First-principles data

[rSCAN] Ga2AlSbAs2 in No. 119: hole mass (harmonic mean over directions) = 0.132 m_e
[r²SCAN] cristobalite-like GeSe2 in I-42d: hole mass (harmonic mean over directions) = 0.488 m_e
[PBE+D2] scandium aluminum nitride ScAl2N3 in No. 156, +2% strain applied along the [0001] axis (remark: doubtful): hole mass (harmonic mean over directions) = 1.037 m_e
[PBEsol+D3] Mg2HgSSe2 in No. 119: hole mass (harmonic mean over directions) = 0.365 m_e
[GGA-PBEsol] Ni3SO6 in No. 146 (remark: not the ground state; doubtful): hole mass (harmonic mean over directions) = 3.557 m_e
[GGA-PBEsol] LiNCO in No. 160 (remark: doubtful): hole mass (harmonic mean over directions) = 2.038 m_e
[GGA-PBEsol] ScAlNAs in No. 156: hole mass (harmonic mean over directions) = 0.300 m_e
[GGA-PBEsol] tantalum niobium oxide TaNbO5 in No. 6, biaxially strained by +1.5% in the (001) plane, cell otherwise fixed (remark: doubtful): hole mass (harmonic mean over directions) = 2.192 m_e
[GGA-PBEsol] K3RbTa4O12 in C2 (remark: doubtful): hole mass (harmonic mean over directions) = 5.573 m_e
[GGA-PBEsol] rutile SnO2 in No. 136, -1.5% (001) biaxial strain: hole mass (harmonic mean over directions) = 1.367 m_e, energy relative to the unstrained cell = 5.412 meV/atom, mean in-plane stress, positive in tension = -4.487 GPa
[r2SCAN+SOC] Th2N2BrCl in No. 11, (2+2) SL: hole mass (harmonic mean over directions) = 1.170 m_e
[DFT-LDA] w-AlN, -2.25% (0001) biaxial strain: hole mass (harmonic mean over directions) = 0.892 m_e, energy relative to the unstrained cell = 16.95 meV/atom, mean in-plane stress, positive in tension = -11.65 GPa